HSE06 hybrid DFT gives C4H10BClN2O [P-1] a computed E_g^dir of 6.97 eV and a computed electronic band gap E_g with SOC included of 6.86 eV.
r2SCAN meta-GGA gives K3EuGe3O8(OH)2 [Pnma] a net magnetization of 0.24 T.
r2SCAN meta-GGA predicts that CaY2Ga2 [P4/mbm] has an imaginary part of the interband dielectric function at 3 eV of 6.5 and an imaginary part of the interband dielectric function at 5 eV of 7.2.
r2SCAN meta-GGA gives a random alloy of Al0.5Rh1.5O3 [R-3c] an energy of mixing of 37.5 meV/atom, an alloy interaction parameter of 0.500 eV per shared site, a mass density of 7.10 g/cm³ and an excess volume relative to Vegard's law of 0.6 %.
HISS gives LiCu3 [Pmm2] (on the lattice of PdCu3) (remark: doubtful) a mean Fermi velocity ⟨v_F⟩ of 9.771 10⁵ m/s.
r2SCAN meta-GGA predicts that CsTl2TaO4 [Imm2] has an energy above the convex hull of 48 meV/atom, a cohesive energy of 5.01 eV/atom, a mass density of 6.85 g/cm³ and an E_form (SOC) of -1.956 eV/atom.
HSE06 hybrid DFT predicts that GaSiSe [P63mc] has a computed E_g^dir of 1.57 eV.
r2SCAN+rVV10 gives Y2AgAuSe4 [P-6m2] an energy above the convex hull of 136 meV/atom, a cohesive energy of 4.59 eV/atom, a mass density of 5.55 g/cm³ and an E_form (SOC) of -1.272 eV/atom.
DFT-LDA gives Te_Ti (q = 0) in CsTiTe2 [C2/c] (32-atom simulation cell, with respect to the elemental phases) (remark: doubtful: it includes the strain energy of another functional's geometry) a formation enthalpy of 1.6 eV.
r2SCAN+U shifted to the HSE06 gap predicts that Li2VO(SO4)2 [I4cm] has a static refractive index n(0) of 1.64, a clamped-ion dielectric permittivity ε(∞) of 2.68, a real refractive index (589 nm) of 1.66, a birefringence in the long-wavelength limit of 0.110, a 589 nm birefringence of 0.117 and an Abbe number V_d of 53.
r2SCAN meta-GGA predicts that BaLaPd2Ga2 [P-3m1] has a Ba 5d projected DOS at the Fermi level (states/eV per Ba atom) of 0.50, a La 5d projected DOS at the Fermi level (states/eV per La atom) of 0.75, a La 4f projected DOS at the Fermi level (states/eV per La atom) of 0.10, a Pd 4d projected DOS at the Fermi level (states/eV per Pd atom) of 0.22, a Ga 4s projected DOS at the Fermi level (states/eV per Ga atom) of 0.038 and a Ga 4p projected DOS at the Fermi level (states/eV per Ga atom) of 0.85.
r2SCAN meta-GGA predicts that LaMg2ScO5 [Cmcm] has a computed E_g^dir of 4.14 eV.